First-principles data

amorphous Ga–Ge–Te–Se (30 at.% Ga, 10 at.% Ge, 44 at.% Te and 16 at.% Se)
functional: r2SCAN+rVV10
remark: a learned potential made the glass; this method failed its lab check; its conductivities tend to be low
harmonic (Allen-Feldman) thermal conductivity at 100 K: 0.148 W/mK
harmonic (Allen-Feldman) thermal conductivity at 150 K: 0.156 W/mK
harmonic (Allen-Feldman) thermal conductivity at 200 K: 0.160 W/mK
harmonic (Allen-Feldman) thermal conductivity at 250 K: 0.162 W/mK
harmonic (Allen-Feldman) thermal conductivity at 400 K: 0.164 W/mK
harmonic (Allen-Feldman) thermal conductivity at 500 K: 0.164 W/mK

amorphous Hf74Si18Mg8 oxide
functional: r2SCAN+rVV10
remark: a learned potential made the glass; this method failed its lab check; its conductivities tend to be low
harmonic (Allen-Feldman) thermal conductivity at 100 K: 0.366 W/mK
harmonic (Allen-Feldman) thermal conductivity at 150 K: 0.503 W/mK
harmonic (Allen-Feldman) thermal conductivity at 200 K: 0.606 W/mK
harmonic (Allen-Feldman) thermal conductivity at 250 K: 0.682 W/mK
harmonic (Allen-Feldman) thermal conductivity at 400 K: 0.806 W/mK
harmonic (Allen-Feldman) thermal conductivity at 500 K: 0.845 W/mK